Cs₂MgTiS₄ [Fddd] / r²SCAN+rVV10 / unit cell volume (64 atoms) 2020 Å³
NbV [Cmmm] / MACE-MPA-0 (machine-learned potential) / unit cell volume 63.75 Å³ / number of atoms in the cell 4
TlAgTcBr₆ [P312] / r²SCAN+rVV10 / unit cell volume 287.1 Å³ / number of formula units Z 1 / volume per atom 31.90 Å³
Na₄RuIrO₆ [C2] / PBE / conventional cell volume (24 atoms) 279.2 Å³
CGe₁₂Si₃ [P3m1] / HSE06 / cell volume (Z = 1) 335.7 Å³ / volume per atom 20.98 Å³
ZnBe₂Se₃ [Cc] / r²SCAN+rVV10 / unit-cell volume 448.8 Å³ / number of formula units Z 4 / volume per atom 18.70 Å³
L12 Pt₃In / SG4 / cell volume (4 atoms) 63.47 Å³
Mg3CdHgSSe4 [Pm] / PBEsol / volume of the conventional unit cell 527.2 Å³ / number of atoms in the cell 20
SnGe₃Te₄ [C2/m] / LDA / volume of the unit cell (16 atoms) 427.8 Å³ / volume per atom 26.74 Å³
α-MoTe₂ / vdW-DF-cx / cell volume 152.8 Å³ / number of formula units Z 2
rutile-type ZrO2 [P42/mnm] / HSEsol / volume of the conventional unit cell (6 atoms) 75.30 Å³
LaLuAg₂ [Fm3̄m] / r²SCAN / unit cell volume 401.8 Å³ / number of formula units Z 4
AlLuO₃ [P6̄m2] / PBEsol / volume of the unit cell 69.76 Å³ / number of atoms in the cell 5
Ti₂CrSn₄ [Cmce] / r²SCAN / conventional cell volume (Z = 8) 1182 Å³ / volume per atom 21.10 Å³
Au4CoGa [Cmmm] / r²SCAN+rVV10 / unit cell volume (12 atoms) 191.2 Å³
L12 PdAu₃ [Pm3̄m] / SCAN / unit cell volume 65.76 Å³ / number of atoms in the cell 4 / volume per atom 16.44 Å³
Nb₃TaMo₄ [P4/mmm] / rMS-RPBEl / volume of the unit cell 132.7 Å³ / number of formula units Z 1 / volume per atom 16.59 Å³
Li₂GaAlSe₂S₂ [C2] / HSE06 / volume of the conventional unit cell 339.6 Å³ / number of formula units Z 2 / volume per atom 21.23 Å³
HfRu₄Zn₂Ge [P4/mmm] / r²SCAN / cell volume 113.8 Å³ / number of atoms in the cell 8
wurtzite GaP [P6₃mc] / PET-OMAD-S (machine-learned potential) / unit cell volume 80.43 Å³ / number of atoms in the cell 4
TiNbGa₂As₂ [P4mm] / HSE06 / cell volume (6 atoms) 100.7 Å³
Ba₂LaRuO₆ [P1̄] / MACE-MPA-0+D3(BJ) (machine-learned potential) / cell volume V 158.3 Å³ / number of formula units Z 1
B2 NiAl [Pm3̄m] / MEAM (force field) / cell volume V 23.81 Å³ / number of formula units Z 1 / volume per atom 11.91 Å³
HfTiB₂ [Pmn2₁] / PET-OMAD-S (machine-learned potential) / cell volume (8 atoms) 92.72 Å³ / volume per atom 11.59 Å³
Li3Ni3SiO8 [P2/m] / PBE+U / volume of the unit cell 134.7 Å³ / number of atoms in the cell 15 / volume per atom 8.980 Å³
Li₂V₄O₁₁ [C2] / r²SCAN+D4 / volume of the conventional unit cell 383.2 Å³ / number of formula units Z 2
Li₂MgCdN₂ [R3m] / PBEsol / unit cell volume (hexagonal axes) 202.8 Å³ / number of formula units Z 3 / volume per atom 11.26 Å³
C15 LaCo2 [Fd-3m] / SevenNet-0 (machine-learned potential) / unit-cell volume 394.2 Å³ / number of atoms in the cell 24 / volume per atom 16.43 Å³
Sr₂Al₃O₆F [P1̄] / r²SCAN / volume of the conventional unit cell (48 atoms) 659.5 Å³ / volume per atom 13.74 Å³
Sr2Bi2NiTe2O12 [R-3] / HSE06 / volume of the conventional unit cell (hexagonal axes, 57 atoms) 733.9 Å³
Ta₂Co [I4/mcm] / HSEsol / unit-cell volume (Z = 4) 178.8 Å³ / volume per atom 14.90 Å³
B4 MgO / HSE06 / cell volume V (4 atoms) 47.15 Å³